{"formula": "La₃Pd₂Cu", "sg": "P2₁/m, No. 11", "xc": "DFT (r2SCAN)", "magnetization M [Bohr magnetons per atom]": 0.0}